PBE+D3(BJ) gives delta-GaSe (space group P63mc) a volume of the unit cell of 392.0 Å³, a number of formula units Z of 8 and a volume per atom of 24.50 Å³.

SevenNet-l3i5 (machine-learned potential) gives Sr2PrSbO6 (space group Fm-3m, no. 225) a unit cell volume of 636.7 Å³ and a number of atoms in the cell of 40.

PBE gives molybdenum nitride (Mo2N) (space group R-3m, no. 166) a cell volume V (hexagonal axes) of 108.9 Å³ and a number of atoms in the cell of 9.

r²SCAN gives iron arsenide (Fe3As) (space group P6_3/mmc, no. 194) a unit-cell volume of 101.1 Å³ and a number of atoms in the cell of 8.